DFT results

## Ac3GaO [Pm-3m]
DFT-r2SCAN results
conventional cell volume: 143.9 Å³
number of atoms in the cell: 5

## Au3Ag2Zn [Cmmm]
DFT-PBEsol results
conventional cell volume: 391.6 Å³
number of atoms in the cell: 24
volume per atom: 16.32 Å³

## Sc4Cd3Zn [P4/mmm]
DFT-r2SCAN results
conventional cell volume: 168.0 Å³
number of formula units Z: 1
volume per atom: 21.00 Å³

## spinel Mg2VO4
DFT-r2SCAN results
conventional cell volume (56 atoms): 577.4 Å³
volume per atom: 10.31 Å³

## LiScTiCoCu2Al3 [Pm]
DFT-r2SCAN results
conventional cell volume (9 atoms): 130.4 Å³
volume per atom: 14.49 Å³

## CdGePAs [I212121]
DFT-r2SCAN results
conventional cell volume: 381.4 Å³
number of atoms in the cell: 16

## Sn4Cd4Te3Se5 [Cmm2]
r2SCAN+rVV10 results
conventional cell volume: 993.1 Å³
number of formula units Z: 2

## Ca2SCl2 [P-3m1]
rVV10 results
conventional cell volume: 127.8 Å³
number of formula units Z: 1

## CaPtTe [F-43m]
DFT-PBE results
conventional cell volume: 298.7 Å³
number of formula units Z: 4
volume per atom: 24.89 Å³

## NiZnAs [P4/nmm]
DFT-r2SCAN results
conventional cell volume: 85.98 Å³
number of atoms in the cell: 6

## AuCd4 [I4/m]
r2SCAN+rVV10 results
conventional cell volume (10 atoms): 196.1 Å³

## SrRh2Si2 [I4/mmm]
DFT-r2SCAN results
conventional cell volume: 179.7 Å³
number of atoms in the cell: 10

## strontium hydride iodide [P4/nmm]
PBE+D3(BJ) results
conventional cell volume (6 atoms): 151.0 Å³
volume per atom: 25.16 Å³

## SrMoF4 [I4/mcm]
r2SCAN+U results
conventional cell volume (24 atoms): 381.8 Å³

## CuSnO2 [P4/nmm]
DFT (LDA) results
conventional cell volume: 106.5 Å³
number of formula units Z: 2

## AuCu2 [Immm]
DFT-r2SCAN results
conventional cell volume (Z = 2): 81.47 Å³
volume per atom: 13.58 Å³

## niobium monotelluride [P-6m2]
OFR2 results
conventional cell volume: 42.46 Å³
number of atoms in the cell: 2
volume per atom: 21.23 Å³

## NbVNi4 [Pmmn]
DFT-r2SCAN results
conventional cell volume: 143.5 Å³
number of formula units Z: 2

## Na2PdO3 [C2/m]
DFT-r2SCAN results
conventional cell volume: 264.5 Å³
number of formula units Z: 4

## Ba4Cu2O3S3 [Cm]
r2SCAN+D4 results
conventional cell volume (24 atoms): 519.0 Å³

## Y6GeTe3Se2 [C2/m]
DFT-r2SCAN results
conventional cell volume: 647.4 Å³
number of atoms in the cell: 24

## In31CmO48 [R-3]
DFT-r2SCAN results
conventional cell volume (hexagonal axes, 240 atoms): 3173 Å³

## BiGe2Te4 [Cmcm]
r2SCAN+rVV10 results
conventional cell volume: 810.6 Å³
number of formula units Z: 4

## HfNbN2 [P-3m1]
optB88-vdW results
conventional cell volume (Z = 2): 89.31 Å³
volume per atom: 11.16 Å³